TiW₂Se₂S₄ in P3m1 by r2SCAN+rVV10 => plasma energy 0.58 eV, Fermi velocity v_F (rms) 1.87 ×10⁵ m/s, ρλ 306 ×10⁻¹⁶ Ω m², ħω_p,min 0.31 eV, largest principal plasma frequency 0.67 eV, ρ × λ (best axis) 226 ×10⁻¹⁶ Ω m²
Ti₂Pt₃Cu₂ in C2/m by DFT-r2SCAN => plasma energy 3.74 eV, Fermi velocity v_F (rms) 3.92 ×10⁵ m/s, ρλ 15.3 ×10⁻¹⁶ Ω m², ħω_p,min 3.34 eV, largest principal plasma frequency 4.06 eV, ρ × λ (best axis) 13.2 ×10⁻¹⁶ Ω m²
ScFeOs in Imma by DFT-r2SCAN => plasma energy 4.08 eV, Fermi velocity v_F (rms) 4.69 ×10⁵ m/s, ρλ 14.6 ×10⁻¹⁶ Ω m², ħω_p,min 3.44 eV, largest principal plasma frequency 5.03 eV, ρ × λ (best axis) 10.4 ×10⁻¹⁶ Ω m²
MoFeB in Pnma by DFT-r2SCAN => plasma energy 2.41 eV, Fermi velocity v_F (rms) 2.16 ×10⁵ m/s, ρλ 19.7 ×10⁻¹⁶ Ω m², ħω_p,min 2.27 eV, largest principal plasma frequency 2.67 eV, ρ × λ (best axis) 16.2 ×10⁻¹⁶ Ω m²
DyB₂C₂ in P4/mbm by DFT-r2SCAN => plasma energy 5.33 eV, Fermi velocity v_F (rms) 8.02 ×10⁵ m/s, ρλ 14.9 ×10⁻¹⁶ Ω m², ħω_p,min 5.32 eV, largest principal plasma frequency 5.33 eV, ρ × λ (best axis) 13.9 ×10⁻¹⁶ Ω m²
Yb₃InC in Pm-3m by DFT-r2SCAN => plasma energy 2.70 eV, Fermi velocity v_F (rms) 1.66 ×10⁵ m/s, spin polarization of the current -1 %
YCo₂Al₁₀ in Cmcm by DFT-r2SCAN => plasma energy 2.64 eV, Fermi velocity v_F (rms) 3.46 ×10⁵ m/s, ρλ 27.4 ×10⁻¹⁶ Ω m², ħω_p,min 2.32 eV, largest principal plasma frequency 2.84 eV, ρ × λ (best axis) 22.2 ×10⁻¹⁶ Ω m²
Sr₂Au₃Zn₅ in Ibam by DFT-r2SCAN => plasma energy 4.50 eV, Fermi velocity v_F (rms) 6.23 ×10⁵ m/s, ρλ 16.7 ×10⁻¹⁶ Ω m², ħω_p,min 4.05 eV, largest principal plasma frequency 4.94 eV, ρ × λ (best axis) 13.5 ×10⁻¹⁶ Ω m²